DFT results

| formula | space group | theory | effective mass of electrons [mₑ] |
|---|---|---|---|
| C$_{18}$H$_{10}$CrO$_5$ | #2 | r²SCAN+rVV10 | 4.70 |